First-principles data

CsCl-type LaMg | DFT (r2SCAN) | average self-force constant of La 57 N/m | average self-force constant of Mg 46 N/m
RbZnBe3F9 (P-6c2) | DFT (r2SCAN) | average self-force constant of Rb 38 N/m | average self-force constant of Zn 186 N/m | average self-force constant of Be 297 N/m | average self-force constant of F 156 N/m
K2MoO2(P2O7) (C2/c) | DFT (r2SCAN) | average self-force constant of K 36 N/m | average self-force constant of Mo 791 N/m | average self-force constant of P 1013 N/m | average self-force constant of O 344 N/m
Sr3EuRhO6 (R-3c) | DFT (r2SCAN) | average self-force constant of Sr 113 N/m | average self-force constant of Eu 256 N/m | average self-force constant of Rh 471 N/m | average self-force constant of O 144 N/m
Ca4AsPO (I4mm) | DFT (r2SCAN) | average self-force constant of Ca 95 N/m | average self-force constant of As 81 N/m | average self-force constant of P 79 N/m | average self-force constant of O 141 N/m
4H-SnS2 | r2SCAN+rVV10 | average self-force constant of Sn 181 N/m | average self-force constant of S 126 N/m
ZnIrF6 (R-3) | DFT (r2SCAN) | average self-force constant of Zn 155 N/m | average self-force constant of Ir 790 N/m | average self-force constant of F 137 N/m
AlCrSe3 (Pnma) | DFT (r2SCAN) | average self-force constant of Al 178 N/m | average self-force constant of Cr 161 N/m | average self-force constant of Se 136 N/m